r2SCAN predicts that trigonal Mg2PbCl6 [P-31m] (-1.5% biaxial strain in the (0001) plane) has a ΔE vs. the undeformed cell of 2.512 meV/atom and an average in-plane stress (tensile positive) of -0.990 GPa.
r²SCAN+rVV10 gives orthorhombic Ca3BiAs [Pmmn] a centroid of the Ca-projected phonon DOS of 158 cm⁻¹, a centroid of the Bi-projected phonon DOS of 68 cm⁻¹ and a centroid of the As-projected phonon DOS of 137 cm⁻¹.
r2SCAN gives monoclinic C11H11ClN2O4 [P2_1] a r²SCAN bandgap excluding SOC of 3.77 eV.
r²SCAN+rVV10 gives CoSi2 (111) on top of Li2O (111) (remark: this method failed a lab check: work of separation) a work per unit area to separate the interface into two free surfaces of 0.495 J/m2.
r²SCAN+rVV10 with HSE06 band edges gives monolayer α-In2Se3 (tetrahedral In down) on PtTe (remark: this method failed a lab check: a barrier's change between two contacts, against spectra) an n-type SBH of 0.742 eV and a p-type SBH of 0.795 eV.
r2SCAN gives monoclinic NbW4Mo [C2/m] an imaginary part of the dielectric constant due to interband transitions at 3 eV of 22 and an imaginary part of the dielectric constant due to interband transitions at 5 eV of 23.
r²SCAN+U and HSE06 predicts that monoclinic Ba(VO)2(PO4)2 [P2_1/c] has an electronic contribution to the dielectric constant of 3.09, an ionic permittivity of 5.67, an index of refraction of 1.76, a birefringence magnitude of 0.058, a below-bandgap Fresnel reflectance of 0.076 and a high-frequency polarizability α_∞ of 19.2 Å³ per formula unit.
r2SCAN predicts that monoclinic Hf3SnO8 [P2] has a formation enthalpy of -3.39 eV per atom.